Simulation summary

Formula, Space group, Functional, Remark, Result
manganous chloride (MnCl2), "Pnnm, #58", r2SCAN+rVV10, -, net moment 0.00 μB/formula unit
CdAlSbTe, "R3m, #160", r2SCAN+rVV10, -, magnetic moment 0.00 μB/formula unit
NaIrS2, P-3m1, r2SCAN+rVV10, -, net moment per formula unit 0.00 μB
Co15Ge2Si3, "P4/mmm, #123", r²SCAN, the magnetic order is undecided, total magnetic moment per formula unit 25.17 μB